Task: estimate the r2SCAN result for BaRhPF (P4/nmm).
Answer: DOS(E_F) 0.30 per eV per atom

Q: What does r2SCAN give for C₄MoTa₄ (I4/m, #87)?
A: The DOS(E_F) is 0.24 per eV per atom.